Computed values

- Au (111)–YF3 (010) (β-YF3 structure) interface: r2SCAN+rVV10 with HSE06 band edges n-type SBH 4.51 eV
- Hf (0001)–Ca-terminated CaSnO3 (010) (orthorhombic perovskite structure) interface: r2SCAN+rVV10 with HSE06 band edges n-type SBH -0.20 eV